{"formula": "PbZrO3", "sg": "Amm2", "xc": "PBE", "unit cell volume [Å³]": 149.0, "number of formula units Z": 2, "volume per atom [Å³]": 14.90}
{"formula": "SnInAs", "sg": "I4mm, tetragonal", "xc": "r2SCAN", "volume of the conventional unit cell [Å³]": 150.6, "number of formula units Z": 2}